Computed values

Zr$_4$InAl (P$\bar{6}$m2) | r2SCAN+SOC | density of states within about 0.2 eV of the Fermi level: 0.943 states/eV per atom